Computed values

Within r²SCAN, Ca4BiS2I (space group I4/mmm) is found to have an orientationally averaged electronic relative permittivity ε_r,∞ of 6.131 and an isotropically averaged refractive index n(λ → ∞) of 2.476.
A self-trapped hole (STH) in C2H10As2N2O4 (space group C2/c) was studied in r2SCAN+rVV10, where its energy gain upon self-trapping equals 0.42 eV, its trap level above the valence band edge equals 1.41 eV, its distortion energy E_dist equals 0.99 eV and its hopping activation energy E_a equals 0.12 eV.